First-principles data

When Mg$_4$Zr (I4/mmm) is calculated with DFT (r2SCAN), the volume of the conventional unit cell is 222.9 Å³, the number of formula units Z is 2 and the volume per atom is 22.29 Å³. We ran BLYP on ZrTiRh (P4/nmm) and found that its unit-cell volume (Z = 2) is 109.0 Å³ and its volume per atom is 18.17 Å³. When LiEuGaF6 (P-31c) is calculated with DFT (r2SCAN), the unit cell volume is 239.4 Å³ and the number of atoms in the cell is 18. We ran DFT-LDA on cotunnite-type BaBr$_2$ and found that its cell volume V (Z = 4) is 374.4 Å³.